monoclinic Co4CaSrAs4 (space group C2/m, #12)
functional: SevenNet-0 (machine-learned potential)
conventional cell volume (20 atoms): 354.3 Å³